Within optB88-vdW, CdO in Fm-3m is found to have a unit-cell volume of 107.9 Å³ and a number of atoms in the cell of 8.
Within DFT-HSE06, BaCaSn in Pnma is found to have a unit-cell volume (12 atoms) of 460.0 Å³.